Calculated properties

In₃Co₂Ca in Cmcm, No. 63; r2SCAN; ρλ along the worst axis: 26.0 ×10⁻¹⁶ Ω m²; spin polarization P of the electric current: 56 %
Pd8Sb2S in C2/m; r2SCAN; ρλ along the worst axis: 35.7 ×10⁻¹⁶ Ω m²
Zn₈Fe in I4/mmm, No. 139; r2SCAN; ρλ along the worst axis: 16.5 ×10⁻¹⁶ Ω m²
TiYAs in P4/nmm, No. 129; r2SCAN; ρλ along the worst axis: 48.4 ×10⁻¹⁶ Ω m²; spin polarization P of the electric current: 27 %
Hf2Ni3Zn in P4mm; r2SCAN; ρλ along the worst axis: 32.2 ×10⁻¹⁶ Ω m²
Au4Bi in Imma; r2SCAN; ρλ along the worst axis: 31.2 ×10⁻¹⁶ Ω m²
PtPd₅Mn₄ in C2/m, No. 12; r2SCAN; ρλ along the worst axis: 32.0 ×10⁻¹⁶ Ω m²
Mg2IrZn in Cmcm; r2SCAN; ρλ along the worst axis: 28.3 ×10⁻¹⁶ Ω m²
Sn₃Pd₄RhSr₂ in P4̄m2, No. 115; r2SCAN; ρλ along the worst axis: 23.5 ×10⁻¹⁶ Ω m²
GaAuBa in P6₃/mmc, No. 194; r2SCAN; ρλ along the worst axis: 53.0 ×10⁻¹⁶ Ω m²
GaZn₂Ir₄Zr in P4/mmm, No. 123; r2SCAN; ρλ along the worst axis: 19.6 ×10⁻¹⁶ Ω m²
AuWTa₂ in Cmmm, No. 65; r2SCAN; ρλ along the worst axis: 20.5 ×10⁻¹⁶ Ω m²
ScV4Al8 in I4/mmm; r2SCAN; ρλ along the worst axis: 97.9 ×10⁻¹⁶ Ω m²
Zn₂PtZr in Cmcm, No. 63; r2SCAN; ρλ along the worst axis: 15.4 ×10⁻¹⁶ Ω m²
SnPd₇As₂ in I4/mmm, No. 139; r2SCAN; ρλ along the worst axis: 23.1 ×10⁻¹⁶ Ω m²
Pd₂Y₃Ge₄ in C2/m, No. 12; r2SCAN; ρλ along the worst axis: 27.3 ×10⁻¹⁶ Ω m²
La2Fe25P12 in Pbam; r2SCAN; ρλ along the worst axis: 96.5 ×10⁻¹⁶ Ω m²; spin polarization P of the electric current: 32 %
MnTaS4 in P2/m; r2SCAN+rVV10; ρλ along the worst axis: 140 ×10⁻¹⁶ Ω m²; spin polarization P of the electric current: 58 %
GaSc₆P₂S₃ in C2/m, No. 12; r2SCAN; ρλ along the worst axis: 29.9 ×10⁻¹⁶ Ω m²
BiHf₂P in R3m, No. 160; r2SCAN; ρλ along the worst axis: 138 ×10⁻¹⁶ Ω m²
Nb5Mo4Al in P4/mmm; r2SCAN; ρλ along the worst axis: 22.1 ×10⁻¹⁶ Ω m²
BaSr8 in I4/mmm; r2SCAN; ρλ along the worst axis: 35.1 ×10⁻¹⁶ Ω m²; spin polarization P of the electric current: 21 %
NiCuI₄ in C2, No. 5; r2SCAN+U+rVV10; ρλ along the worst axis: 38.3 ×10⁻¹⁶ Ω m²; spin polarization P of the electric current: 68 %
Zn₅Pt₂Ti₄ in P2/m, No. 10; r2SCAN; ρλ along the worst axis: 32.1 ×10⁻¹⁶ Ω m²; spin polarization P of the electric current: 0.0 %
RuTa₃B₇ in Cmcm, No. 63; r2SCAN; ρλ along the worst axis: 20.6 ×10⁻¹⁶ Ω m²
SnNiLu in Pnma, No. 62; r2SCAN; ρλ along the worst axis: 24.5 ×10⁻¹⁶ Ω m²
Ti₄GeC₃ in P6₃/mmc, No. 194; r2SCAN; ρλ along the worst axis: 16.8 ×10⁻¹⁶ Ω m²
CrBaKS₄ in P2₁/m, No. 11; r2SCAN+rVV10; ρλ along the worst axis: 288 ×10⁻¹⁶ Ω m²; spin polarization P of the electric current: 100 %
YC in C2/m, No. 12; r2SCAN+rVV10; ρλ along the worst axis: 24.0 ×10⁻¹⁶ Ω m²; spin polarization P of the electric current: -13 %
Zn₂CaGe₂ in P4/nmm, No. 129; r2SCAN; ρλ along the worst axis: 132 ×10⁻¹⁶ Ω m²
CoZnSb in Pnma; r2SCAN; ρλ along the worst axis: 48.5 ×10⁻¹⁶ Ω m²
Al₃Cu₂Ba in Cmcm, No. 63; r2SCAN; ρλ along the worst axis: 70.9 ×10⁻¹⁶ Ω m²